Simulation summary

silver chromium diselenide in R3m
functional: r2SCAN+rVV10
unit cell volume (hexagonal axes, 12 atoms): 250.0 Å³
volume per atom: 20.83 Å³

CdHg<sub>3</sub>S<sub>4</sub> in P3m1
functional: PET-MAD-S 1.6 (machine-learned potential)
unit cell volume: 207.6 Å³
number of formula units Z: 1

Cd2Mg2SSe3 in P3m1
functional: DFT (PBEsol)
unit cell volume (8 atoms): 209.4 Å³

ordered Hf<sub>0.5</sub>Ti<sub>0.5</sub>O<sub>2</sub> in Pmmm
functional: PET-OMAD-S (machine-learned potential)
unit cell volume (12 atoms): 136.8 Å³

Tb<sub>6</sub>Mg<sub>23</sub> in Fm-3m
functional: r2SCAN meta-GGA
unit cell volume: 2876 Å³
number of atoms in the cell: 116
volume per atom: 24.79 Å³

PbSnTe2 in R-3m
functional: r2SCAN+rVV10
unit cell volume (hexagonal axes, Z = 3): 395.6 Å³

hcp elemental iron in P6<sub>3</sub>/mmc
functional: EAM (force field)
unit cell volume: 23.42 Å³
number of atoms in the cell: 2

La3As4 in P21/m
functional: r2SCAN+rVV10
unit cell volume (14 atoms): 389.1 Å³

Ti<sub>3</sub>Te in Pm-3m
functional: r2SCAN meta-GGA
unit cell volume: 70.64 Å³
number of formula units Z: 1

NiSc2S3 in C2/c
functional: r2SCAN meta-GGA
unit cell volume (Z = 4): 448.1 Å³

PbCu6O8 in Fm-3m
functional: r2SCAN meta-GGA
unit cell volume (60 atoms): 788.4 Å³

tritin tetranitride in P31c
functional: DFT (PBEsol)
unit cell volume (Z = 4): 472.9 Å³